Mg0.631Sn0.369O (space group Fm-3m), random alloy
functional: r2SCAN meta-GGA
remark: The cell didn't keep the structure that is given, since its atoms moved up to 1.9 Å from their sites and it was strained by 4%, so its values are those of a distorted form
average Mg–O bond length: 2.33 Å
average Sn–O bond length: 2.76 Å